First-principles data

ZnMnS2 [Pna21] | r²SCAN+rVV10 | largest atomic moment 4.12 μB | magnetisation 0.00 T | lead of parallel spins over the best other order -111 meV per magnetic atom
Bi2GdO4Cl [P4/mmm] | PBE | largest atomic moment 6.83 μB | magnetisation 0.00 T | lead of parallel spins over the best other order -1 meV per magnetic atom
Ni2ZrSnS6 [R3] | r2SCAN | largest atomic moment 1.33 μB | magnetisation 0.00 T | lead of parallel spins over the best other order -106 meV per magnetic atom
GdSeCl [Pmmn] | r²SCAN+rVV10 | largest atomic moment 6.96 μB | magnetisation 0.00 T | lead of parallel spins over the best other order -4 meV per magnetic atom
ScCo2NaO6 [Pmc2_1] | r2SCAN | largest atomic moment 0.61 μB | magnetisation 0.25 T | lead of parallel spins over the best other order 1 meV per magnetic atom
NbMnPb2O6 [Cm] | r²SCAN+rVV10 | largest atomic moment 3.18 μB | magnetisation 0.00 T | lead of parallel spins over the best other order -13 meV per magnetic atom
K2O7Cl [Pmn2_1] | r2SCAN (remark: the magnetic order is undecided) | largest atomic moment 0.30 μB | magnetisation 0.07 T | lead of parallel spins over the best other order 0.0 meV per magnetic atom
O3-lithium iron(III) oxide | r²SCAN+U | largest atomic moment 4.00 μB | magnetisation 0.00 T | lead of parallel spins over the best other order -3 meV per magnetic atom [measured: LiFeO2 (tetragonal, I41/amd): ordered moment = 4.5 μB (for Fe, 77 K)]